DFT results

Li₂CrVO₄ (No. 12) (for T = 300 K) was studied in r2SCAN+U, where its frequency below which heat is carried (50%) equals 139 cm-1 and its frequency below which heat is carried (90%) equals 292 cm-1. lithium indium tungstate (LiInW₂O₈) (No. 15) (for T = 300 K) was studied in r2SCAN, where its frequency below which heat is carried (50%) equals 55 cm-1 and its frequency below which heat is carried (90%) equals 240 cm-1. BaZnOSe (No. 63) (for T = 300 K) was studied in r2SCAN, where its frequency below which heat is carried (50%) equals 50 cm-1 and its frequency below which heat is carried (90%) equals 186 cm-1. Within r2SCAN+rVV10, α-magnesium dichloride (No. 166) (for T = 300 K) is found to have a frequency below which heat is carried (50%) of 85 cm-1 and a frequency below which heat is carried (90%) of 172 cm-1.